With r2SCAN+rVV10 with HSE06 band edges, we obtain for substitutional Ag on the Hg site (Ag_Hg) in Hg(NO₃)(OH) (mercury(II) hydroxide nitrate) (space group No. 14) (Δμ from equilibrium with the host's decomposition products) an E_form (E_F at midgap) of 0.52 eV.
With r2SCAN with HSE06 band edges, we obtain for a Ca-on-vanadium antisite defect (Ca_V) in Ca₂VO₄Cl (space group No. 57) (defect formation energy minimized over growth conditions) an E_form (E_F at midgap) of 5.49 eV.
Calculations on a Se vacancy (V_Se) in Zr₂N₂Se (space group No. 194) (defect formation energy minimized over growth conditions) with r2SCAN with HSE06 band edges (remark: further charges may be stable) yield an E_form (E_F at midgap) of 0.66 eV.
With r2SCAN+rVV10 with HSE06 band edges, we obtain for a Zn-on-Cd antisite defect (Zn_Cd) in CdZn₂Te₃ (space group No. 9) (defect formation energy minimized over growth conditions) an E_form (E_F at midgap) of 0.03 eV.
With r2SCAN with HSE06 band edges, we obtain for H at an interstitial site (Hᵢ) in NaCa₂IO₆ (space group No. 14) (Δμ from equilibrium with the host's decomposition products) (remark: further charges may be stable) an E_form (E_F at midgap) of 1.25 eV.
Calculations on a native Zn interstitial (Znᵢ) in ordered Mg₀.₅Zn₀.₅O (space group No. 166) (defect formation energy minimized over growth conditions) with r2SCAN with HSE06 band edges (remark: further charges may be stable) yield an E_form (E_F at midgap) of 3.26 eV.
Calculations on an Ag vacancy (V_Ag) in AgMg₂GaTe₄ (space group No. 121) (defect formation energy minimized over growth conditions) with r2SCAN+rVV10 with HSE06 band edges (remark: further charges may be stable) yield an E_form (E_F at midgap) of 0.20 eV.
With r2SCAN+rVV10 with HSE06 band edges, we obtain for Te on Cd's site in Cd3BeTe4 (space group P-43m) (in the growth that favours it most) (remark: further charges may be stable) an E_form (E_F at midgap) of 1.42 eV.
With r2SCAN with HSE06 band edges, we obtain for substitutional La on the Ca site (La_Ca) in CaGa₂S₄ (calcium thiogallate) (space group No. 70) (8a site (0.12, 0.12, 0.12), most favorable growth conditions for the defect) (remark: further charges may be stable) an E_form (E_F at midgap) of -0.06 eV.
Calculations on an As vacancy (V_As) in Bi₂AsS₂ (space group No. 12) (defect formation energy minimized over growth conditions) with r2SCAN+rVV10 with HSE06 band edges yield an E_form (E_F at midgap) of 1.30 eV.
With r2SCAN with HSE06 band edges, we obtain for In on Ga's site in Cu3In2GaSe6 (space group C2) (in the growth that favours it most) an E_form (E_F at midgap) of -0.01 eV.
With r2SCAN+rVV10 with HSE06 band edges, we obtain for interstitial As in In4As3P (space group P-43m) (in the growth that favours it most) (remark: further charges may be stable) an E_form (E_F at midgap) of 2.62 eV.